Calculated properties

Q: What does DFT (r2SCAN) give for PmCuMgSe3 (space group P21/m, no. 11)?
A: The effective electron mass in the a direction is 0.31 m_e, the electron m* (∥ b) is 0.39 m_e and the conduction-band effective mass normal to the (001) plane is 1.2 m_e.

Q: What does DFT (r2SCAN) give for ScMn2Ga5 (space group I4/mmm, no. 139)?
A: The d(log moment)/d(log volume) is 0.87 and the K is 87.2 GPa.